Formula & Space group & Theory & Result \\
\hline
Al$_{2}$AgAu$_{2}$Mg & P-3m1, #164 & N12 & unit cell volume (6 atoms) 100.4 Å³ \\
Cu$_{4}$ErP$_{2}$ & P4$_{2}$/mnm, #136 & r²SCAN & unit cell volume 193.5 Å³; number of atoms in the cell 14; volume per atom 13.82 Å³ \\
InScTm & P6$_{3}$/mmc, #194 & r²SCAN & unit cell volume 149.0 Å³; number of formula units Z 2; volume per atom 24.83 Å³ \\
CsCl-type AlIr & - & MS2 & unit cell volume (2 atoms) 26.60 Å³ \\
Pt4Au & I4/m & EAM (force field) & unit cell volume 153.8 Å³; number of formula units Z 2 \\
TaAu2 & Immm & PET-OMat-S (machine-learned potential) & unit cell volume 104.8 Å³; number of atoms in the cell 6; volume per atom 17.46 Å³ \\
open-framework Si (Si24) & Cmcm & PET-OMat-S (machine-learned potential) & unit cell volume 528.3 Å³; number of atoms in the cell 24 \\
ScPrO$_{3}$ & Pnma, #62 & r²SCANh & unit cell volume (20 atoms) 261.6 Å³ \\
Li2VNbO6 & R-3 & PBE & unit cell volume (hexagonal axes) 302.7 Å³; number of formula units Z 3 \\
BiZnBaH & P3m1, #156 & MACE-MPA-0 (machine-learned potential) & unit cell volume (Z = 1) 100.7 Å³ \\
Zr$_{4}$SeS & C2/m, #12 & GFN1-xTB (tight binding) & unit cell volume 617.9 Å³; number of formula units Z 4 \\
Al$_{11}$NaO$_{17}$ & P6$_{3}$/mmc, #194 & HSE06 & unit cell volume 610.7 Å³; number of atoms in the cell 58 \\
In$_{2}$Au & P6$_{3}$/mmc, #194 & HSE12s & unit cell volume (6 atoms) 138.5 Å³ \\
AuNiBa$_{6}$ & P-31c, #163 & r²SCAN & unit cell volume 816.2 Å³; number of atoms in the cell 16; volume per atom 51.01 Å³ \\
Ni$_{2}$RuGe$_{3}$ & P4/mmm, #123 & HSE06 & unit cell volume 77.01 Å³; number of formula units Z 1; volume per atom 12.83 Å³ \\
delafossite CoPdO$_{2}$ & - & PBEsol+U & unit cell volume (hexagonal axes, 12 atoms) 121.1 Å³; volume per atom 10.09 Å³ \\
PbSnS$_{2}$ & P4/mmm, #123 & PBE & unit cell volume (4 atoms) 104.0 Å³ \\
Ga$_{2}$Pd$_{3}$Mg$_{3}$ & Cmcm, #63 & PBEsol & unit cell volume 538.4 Å³; number of formula units Z 4; volume per atom 16.83 Å³ \\
C$_{8}$H$_{8}$O$_{5}$ & P-1, #2 & r²SCAN+rVV10 & unit cell volume 385.1 Å³; number of atoms in the cell 42 \\
Au$_{2}$O$_{5}$P & P-1, #2 & r²SCAN+rVV10 & unit cell volume 252.8 Å³; number of formula units Z 2 \\
Fr2Cs3RbH6 & Cm & PET-MAD-S 1.6 (machine-learned potential) & unit cell volume 765.3 Å³; number of atoms in the cell 24 \\
Au6InSn3 & Cmc21 & r²SCAN & unit cell volume 855.5 Å³; number of formula units Z 4 \\
ordered Li$_{0.5}$K$_{0.5}$AlS$_{2}$ & I-4, #82 & PET-MAD-S 1.6 (machine-learned potential) & unit cell volume 363.3 Å³; number of atoms in the cell 16 \\
MgCd3S3Se & P3m1 & HSE06 & unit cell volume 205.3 Å³; number of formula units Z 1 \\